Calculated properties

Task: estimate the r2SCAN result for YAl3N4 (space group Cm, #8).
Answer: largest longitudinal e 1.49 C/m², largest longitudinal d 13.5 pC/N, largest shear d 24.4 pC/N, size of hydrostatic d 1.8 pC/N, largest longitudinal g 108 mV m/N and largest thickness coupling k2 8.7 %

Task: estimate the AM05 result for SrAu2GeS2Se2 (space group C2).
Answer: energy of formation -0.6 eV per atom

Task: estimate the r²SCAN+rVV10 result for La5GeBi4 (space group I4/m).
Answer: shear modulus 24.3 GPa, Young's modulus 63.4 GPa, Poisson ratio 0.30, density 7.58 g/cm³, hydrostatic bulk modulus 53.8 GPa and universal anisotropy index 2.7

Q: What does r²SCAN+rVV10 give for RbC8Te (space group C2/m, #12)?
A: The bulk modulus is 67 GPa.

Task: estimate the vdW-DF-C09 result for CsPS2 (space group R-3m).
Answer: lowest optical phonon at the zone centre (negative if imaginary) -90.63 cm⁻¹

Q: What does r2SCAN give for V2CrNi (space group P4_2/mmc, #131)?
A: The density is 7.13 g/cm³, the energy above competing phases is 47 meV/atom, the cohesive energy is 4.46 eV/atom and the states at Fermi level is 0.86 per eV per atom.

Task: estimate the HSE06 result for PbAl4O8 (space group C2/m, #12).
Answer: volume 11 Å³ per atom

Q: What does r2SCAN give for AlVMoO7 (space group Pnma)?
A: The quadrupole coupling size (V) is 4.41 MHz, the highest NQR line (V) is 0.874 MHz, the field gradient Vzz (Mo) is 4.57 ×10²¹ V/m², the field gradient's asymmetry (Mo) is 0.55, the quadrupole coupling size (Mo) is 2.43 MHz and the highest NQR line (Mo) is 0.694 MHz.